We ran PBEsol on Ba2PbSrO4 (Cmmm) (remark: doubtful: the cell and its end members may not have kept one structure) and found that its energy of mixing from Ba3SrO4 and Pb3SrO4 in the Cmmm structure is -7.752 meV/atom.